Simulation summary

Cs2BeCrCl6 (#11) was studied in r2SCAN+rVV10, where its magnetic moment equals 0.00 μB per formula unit.
Within r2SCAN, Li2O2 (lithium peroxide) (#61) is found to have a net moment of 0.00 μB/formula unit.
Within r2SCAN, Gd3ScO6 (#148) is found to have a magnetic moment of 0.00 μB per formula unit.
TaNb2Ge2C2 (P63/mmc) was studied in r2SCAN, where its net magnetisation per formula unit equals 0.00 μ_B.